{"formula": "Ni5ZrO4(BO3)2", "sg": "No. 26", "xc": "r2SCAN+U", "gap slope with pressure [meV/GPa]": -33.4, "computed gap slope with log volume [eV]": 5.62, "computed least direct gap slope with log volume [eV]": 5.62, "log moment slope with log volume": 0.07, "hydrostatic bulk modulus [GPa]": 168}